Calculated properties

r2SCAN+rVV10 gives Pd2Te (space group P63/mmc) a unit cell volume of 115.4 Å³ and a number of formula units Z of 2. PET-OMat-S (machine-learned potential) predicts that CoPd4Ni2Cu (space group P4mm) has a unit cell volume (8 atoms) of 106.6 Å³.